r²SCAN predicts that orthorhombic Ge2NiSr (space group Cmcm, no. 63) has an energy below which phonons contribute half of the electrical resistivity at 77 K of 12 meV. r2SCAN+U gives trigonal F6FeIn (space group P-31c, no. 163) a shear modulus μ of 31.9 GPa, an E-modulus of 77.4 GPa, a Poisson's ratio of 0.21, a volumetric mass density of 4.51 g cm⁻³, a bulk modulus B of 41.7 GPa and a universal anisotropy of 1.7. r²SCAN predicts that orthorhombic La4Si3Zn (space group Pmm2, no. 25) has a total magnetic moment per atom of 0.00 μB/atom. r²SCAN predicts that a-ZrO2 with a W3Ni metal gate (remark: a learned potential made the glass) has a workfunction of the detached gate metal of 4.372 eV and a work of separation with slabs frozen at the interface geometry of 2.899 J/m^2. r2SCAN+SOC predicts that monoclinic BrCdO4Re (space group C2/m, no. 12) has a valence-band spin splitting Δ_v of 0.00 meV, a coefficient α of the SOC-induced valence-band spin splitting of 0.00 eV Å, a conduction-electron spin splitting of 0.00 meV and a conduction-band spin-splitting coefficient α of 0.00 eV Å. BLYP gives monoclinic C4NbW2Zr (space group C2/m, no. 12) a formation energy of -0.42 eV per atom. r²SCAN gives rhombohedral Li3LuS3 (space group R-3, no. 148) a V/N of 18.6 Å^3/atom. r2SCAN+rVV10 with HSE06 band edges gives antisite zinc on the aluminum sublattice (Zn_Al) in tetragonal AgAlTe4Zn2 (space group I-42m, no. 121) (in the growth that favours it most) a defect formation energy E^f for a mid-gap Fermi level of -0.11 eV.